Calculated properties

DFT (r2SCAN) run on Y2H2TeSe [P-3m1] finished: electron DOS effective mass = 0.78 mₑ, CB effective density of states at room temperature = 1.7e+19 per cm³, gap to the next-higher conduction band = 0.00 eV, mh = 0.87 mₑ, m*_DOS,h = 1.5 mₑ, hole effective density of states (Nv) at room temperature = 4.8e+19 per cm³
hybrid DFT (HSE06) run on CaAgBi [P6_3mc], interstitial Ag finished: charge-state transition level (+/0) referenced to the VBM = 0.13 eV, charge-state transition level (+/0) under the CBM = 0.00 eV
PBEsol+SOC run on Nb3Au2 [I4/mmm] finished: superconducting gap parameter Δ = 0.13 meV, relative spread of the superconducting gap = 66 %, superconducting London penetration depth = 56 nm, coherence length = 450 nm, Sommerfeld constant γ including the electron-phonon factor (1 + λ) = 12 mJ/(K² mol of formula units), electronic density of states N(EF) for both spin directions = 0.69 per eV per atom
DFT (r2SCAN) run on TiNbGeC [P-6m2] finished: (ρλ)_max (worst transport axis) = 19.3 ×10⁻¹⁶ Ω m²
DFT (r2SCAN) run on Ni4Be3Si [R-3m] finished: average Bader charge of Ni = -1.24 e, average Bader charge of Be = 1.55 e, average Bader charge of Si = 0.32 e
hybrid DFT (HSE06) run on Sr2YPdO6 [P2_1/c] finished: largest sphere-integrated Pd moment magnitude = 0.37 μ_B, largest sphere-integrated O moment magnitude = 0.11 μ_B
r2SCAN with HSE06's shift run on glassy Se-Sb-Te (41 at.% Sb and 9 at.% Te, balance Se) (remark: a learned potential made the glass; this method failed a lab check: Tauc gap, between like materials) finished: calculated Tauc-plot optical bandgap = 1.12 eV
hybrid DFT (HSE06) run on Ge2C3 [Cm] finished: calculated Eg = 1.30 eV